Computed values

| crystal | symmetry | system | theory | remark | result |
|---|---|---|---|---|---|
| RbYS2 | R-3m | phosphorus dopant on a sulfur site | r2SCAN+rVV10 with HSE06 band edges | - | emission width at 300 K (electron capture at charge 0) 0.42 eV |
| β-strontium cyanamide | - | lithium dopant on a strontium site | r2SCAN with HSE06 band edges | further charges may be stable | emission width at 300 K (electron capture at charge 0) 0.56 eV |
| CdZnS2 | P-4m2 | sulfur on the cadmium site | r2SCAN with HSE06 band edges | further charges may be stable | emission width at 300 K (electron capture at charge +1) 0.34 eV |
| CuP2Se | Pbca | interstitial H | r2SCAN+rVV10 with HSE06 band edges | - | emission width at 300 K (hole capture at charge 0) 0.28 eV |
| Cu2MgSiSe4 | Pmn21 | Al on Mg's site | DD-RSH-CAM | - | emission width at 300 K (hole capture at charge 0) 0.32 eV |
| Ag2SnGeS4 | Pmn21 | nitrogen dopant on a sulfur site, site 2a at 0 0.66 0.61 | r2SCAN with HSE06 band edges | - | emission width at 300 K (electron capture at charge 0) 0.34 eV |
| aluminum selenide | Cc | arsenic dopant on a selenium site, site 4a at 0.16 0.08 0.38 | r2SCAN+rVV10 with HSE06 band edges | - | emission width at 300 K (electron capture at charge 0) 0.44 eV |